Computed values

Task: estimate the r2SCAN+D4 result for C6H8N10 (P21/c).
Answer: lattice energy 226.3 kJ/mol